{"formula": "Li2WO4·H2O", "sg": "#40", "xc": "r2SCAN meta-GGA", "unit cell volume [Å³]": 526.8, "number of formula units Z": 4}